First-principles data

Formula; Symmetry; Theory; Result
Mn3S4; P-1; DFT-r2SCAN; unit-cell volume (14 atoms) 285.5 Å³
tetragonal Br4 Fr2 I1 Sb1; #107; DFT-HSE06; "unit cell volume 744.3 Å³; number of formula units Z 2"
hexagonal Cd1 Pb1 Y1; #189; DFT-r2SCAN; "volume of the conventional unit cell (Z = 3) 239.8 Å³; volume per atom 26.64 Å³"
tetragonal Rh1 Ta1; #123; BEEF-vdW; "conventional cell volume 32.10 Å³; number of formula units Z 1"
Ni2GaO4; Fd-3m; r²SCAN+U; "conventional cell volume 556.1 Å³; number of formula units Z 8"
tetragonal ordered ScMoSn0.75Ge0.25; #107; DFT-PBEsol; "cell volume (24 atoms) 458.1 Å³; volume per atom 19.09 Å³"
cubic Fe1 Mo1 Ta2; #225; DFT-HSE06; "unit cell volume 244.5 Å³; number of formula units Z 4"
orthorhombic Co5 Ti6 W1; #71; EAM (force field); unit cell volume (24 atoms) 355.3 Å³